Simulation summary

At the r²SCAN+U level, barium erbium cobalt oxide (BaEr2CoO5) in Immm, #71 shows a max. spin moment in a sphere (excl. 4f moments) of 2.44 μ_B.
According to r²SCAN, Tm2Fe2Si2C in C2/m has a max. spin moment in a sphere (excl. 4f moments) of 1.31 μ_B.